Calculated properties

According to r2SCAN meta-GGA, the (01-12) surface of Ba2MgC6O6N6 (R-3) (ending in O (out of CO) over Ba, C (out of CO) and N, from the bulk band edges) has a conduction band minimum below the vacuum level of 1.69 eV.
According to the Boltzmann equation for a metal (r²SCAN, scaled by Ziman's formula, with PBEsol's spin-orbit correction), Hf3CN2 (Immm) has a Ziman resistivity ρ_e-ph at T = 77 K of 1.38 μΩ cm.
According to r2SCAN meta-GGA, Mg3Rh2Pt (No. 123) has a plasma energy of 5.98 eV, a Fermi velocity v_F (rms) of 7.36 ×10⁵ m/s, a ρ_0 × λ of 10.5 ×10⁻¹⁶ Ω m², a minimum plasma frequency of 5.52 eV, a highest plasma frequency ω_p in any direction of 6.20 eV and a ρ × λ (best axis) of 9.63 ×10⁻¹⁶ Ω m².
According to PBEsol+DMFT at 600 K with a fixed double counting, paramagnetic, TiTa4B6 (No. 65) has a charge gap of the paramagnetic DMFT solution of 0.0 eV, a m*/m_DFT from DMFT of 1.03, a Sommerfeld constant per formula unit calculated within DMFT of 5.1 mJ/(mol K²), a max. local √⟨m_z²⟩ (DMFT) of 1.56 μ_B and a max. long-lived local moment m_z (DMFT, PM phase) of 0.00 μ_B.
At the r2SCAN meta-GGA level, Sc5SeP4 (No. 166) shows an elastic stiffness constant C33 of 171.6 GPa, an elastic stiffness constant C44 of 78.52 GPa, a Poisson's ratio (Hill) of 0.217, a longitudinal sound speed in the polycrystalline material of 7.161 km s⁻¹, a S-wave velocity of the polycrystalline material of 4.304 km s⁻¹ and a Debye characteristic temperature from elastic data of 530.0 K.
At the r2SCAN meta-GGA level, L10 MnPd (P4/mmm) shows a crystallographic density D_x of 9.09 g/cm^3, an energy above the lowest-energy combination of other phases of -79 meV atom⁻¹, an E_coh per atom of 4.21 eV atom⁻¹ and a DOS at the Fermi level of 0.12 per eV per atom.
According to HSEsol, a neutral missing Hf atom in HfNi2ZnAl4 (No. 139) (32-atom cell) has an electronic DOS in a window of about ±0.4 eV centered on the Fermi energy of 0.286 states/eV per atom.
According to r2SCAN meta-GGA, Sr3ZrSi2O9 (No. 14) has a m_e* of 2.00 m_e.
As measured, Ga0.8Al0.2Sb (alloy, F-43m) has a band gap of 0.94 eV (300 K, cast ingot, p-type 8.6e17 to 2.8e18 cm-3, optical). According to HSE06 hybrid DFT, ordered Ga0.8Al0.2Sb (No. 82) has a theoretical E_g^dir of 1.053 eV.
According to r2SCAN meta-GGA, V3Mo2Cr2 (No. 12) has an elastic stiffness constant C46 of -5.2 GPa.
At the r²SCAN with HSE06 band edges level, GaAs(001) covered by MgCu2 (remark: this method failed its lab check) shows a barrier height Φ_Bn of 0.58 eV and a barrier height Φ_Bp of 0.64 eV.
At the r²SCAN+rVV10 level, Tl5OCl2F (No. 36) shows a ⟨V_Bader⟩(Tl) of 29.0 Å³, a ⟨V_Bader⟩(O) of 15.0 Å³, a ⟨V_Bader⟩(Cl) of 28.4 Å³ and a ⟨V_Bader⟩(F) of 14.3 Å³.
At the r²SCAN with spin–orbit coupling level, electrons in the conduction band of MgCuAs (No. 129) (remark: The undoped crystal's own electrons and holes change the coefficient by 10 μV/K or more up to 10¹⁹ per cm³ at 300 K, up to 10²⁰ at 600 K and up to 10²⁰ at 900 K, and the second set's often at heavier doping and lower temperature too. Those values, of which some even have their sign reversed, hang on the gap, and on giving electrons and holes the same relaxation time. r2SCAN usually makes a gap too narrow. HSE06 gives these bands a gap of 0.16 eV) shows a thermoelectric power (TEP) at 300 K with doping of 1e+18 per cubic centimetre of 40 μV K⁻¹, a thermoelectric power (TEP) at 300 K with doping of 1e+20 per cubic centimetre of -110 μV K⁻¹ and a thermoelectric power (TEP) at 300 K with doping of 1e+21 per cubic centimetre of -36 μV K⁻¹.
According to r²SCAN+U shifted to the HSE06 gap, MgHfV2O6 (No. 1) has a n(0) of 2.09, a clamped-ion dielectric permittivity ε(∞) of 4.38, a refractive index at 589 nm of 2.17, a birefringence in the long-wavelength limit of 0.071, a Δn at 589 nm of 0.085 and an Abbe number of 15.
According to HSE06 with spin–orbit coupling, electrons in NbS3-I (P-1) has a thermoelectric power (TEP) at 300 K with doping of 1e+18 per cubic centimetre of -506 μV K⁻¹, a thermoelectric power (TEP) at 300 K with doping of 1e+19 per cubic centimetre of -310 μV K⁻¹, a thermoelectric power (TEP) at 300 K with doping of 1e+20 per cubic centimetre of -135 μV K⁻¹ and a thermoelectric power (TEP) at 300 K with doping of 1e+21 per cubic centimetre of -35 μV K⁻¹.
According to r2SCAN meta-GGA, TbPaGe2O8 (No. 119) (remark: 4f levels left out) has a theoretical smallest direct band-gap energy E_g,dir of 3.58 eV, a theoretical band gap including spin-orbit coupling of 3.14 eV and a theoretical smallest same-k valence-to-conduction gap with SOC of 3.18 eV.
At the r²SCAN+rVV10 level, SrCaMnSe3 (No. 62) shows a ⟨V_Bader⟩(Sr) of 19.3 Å³, a ⟨V_Bader⟩(Ca) of 14.6 Å³, a ⟨V_Bader⟩(Mn) of 13.8 Å³ and a ⟨V_Bader⟩(Se) of 35.2 Å³.
At the r²SCAN with HSE06 band edges level, La at the Ca position in cubic antiperovskite Ca3SnO (in the growth that favours it most) shows a defect formation energy E^f for a mid-gap Fermi level of 0.21 eV.
According to PBEsol with spin–orbit coupling, HfRh4Zn2Al (No. 123) has a λ of 0.11, a percentage of the electron-phonon coupling constant λ from the three lowest branches of 28 %, a superconducting transition temperature of 0.00 K, an anisotropic superconducting transition temperature of 0.00 K, an electronic specific heat coefficient γ including electron-phonon enhancement of 5.1 mJ/(K² mol of formula units) and a N_↑(E_F) + N_↓(E_F) of 0.24 per eV per atom.
At the r2SCAN meta-GGA level, Sc2AuZn (P4/mmm) shows a ρλ figure of merit for basal-plane transport of 28.81 10⁻¹⁶ Ω m² and a c-axis resistivity–mean free path product of 12.02 10⁻¹⁶ Ω m².
At the HSE06 hybrid DFT level, Ta5Mo2 (I4/mmm) (remark: doubtful: it includes the strain energy of another functional's geometry) shows a ΔH_f of -0.12 eV atom⁻¹.
At the r²SCAN+rVV10 level, the In2O3(100) [Ia-3]/Rb2PtCl6(100) [Fm-3m] interface shows a W_sep of 0.66 J/m2, a closest atomic contact across the interface of 2.57 Å and an interface dipole potential of 2.01 eV.
At the r2SCAN meta-GGA level, Sr2Pd3AuGe4 (P-4m2) shows an avg. Bader charge (Sr) of 1.42 e, an avg. Bader charge (Pd) of -0.70 e, an avg. Bader charge (Au) of -0.76 e and an avg. Bader charge (Ge) of 0.01 e.
According to r2SCAN meta-GGA, ZrCu (No. 8) has a ΔH_f of -0.14 eV atom⁻¹.
According to r²SCAN with spin–orbit coupling, electrons in the conduction band of LaInF6 (No. 225) has a thermoelectric power (TEP) at 300 K with doping of 1e+18 per cubic centimetre of -463 μV K⁻¹, a thermoelectric power (TEP) at 300 K with doping of 1e+19 per cubic centimetre of -268 μV K⁻¹, a thermoelectric power (TEP) at 300 K with doping of 1e+20 per cubic centimetre of -102 μV K⁻¹ and a thermoelectric power (TEP) at 300 K with doping of 1e+21 per cubic centimetre of -18 μV K⁻¹.
At the r2SCAN meta-GGA level, ordered Mg0.5Zn0.5Se (No. 33) shows an average ε_∞ of 5.141 and a static refractive index n(0) averaged over directions of 2.267.
At the GGA-PBEsol level, Sr2Zr3O8 (No. 12) (at 4 GPa) shows an orientationally averaged effective hole mass (harmonic average) of 2.075 m_e.
At the r²SCAN with spin–orbit coupling level, electrons in the conduction band of β-quartz beryllium difluoride shows a thermoelectric power (TEP) at 300 K with doping of 1e+18 per cubic centimetre of -442 μV K⁻¹, a thermoelectric power (TEP) at 300 K with doping of 1e+19 per cubic centimetre of -249 μV K⁻¹ and a thermoelectric power (TEP) at 300 K with doping of 1e+20 per cubic centimetre of -89 μV K⁻¹.
According to r²SCAN+rVV10, SrZnAsI (No. 166) has a ΔH_f of -1.19 eV atom⁻¹.
According to r2SCAN meta-GGA, Ta2W2Ir (No. 139) has an electronic DOS in a window of about ±0.2 eV centered on the Fermi energy of 0.724 states/eV per atom.
At the r2SCAN meta-GGA level, WCo (No. 194) shows an atomic volume of 12.9 Å3/atom.
According to r2SCAN meta-GGA, Ag6TeS2 (C2/c) has a crystallographic density D_x of 7.08 g/cm^3.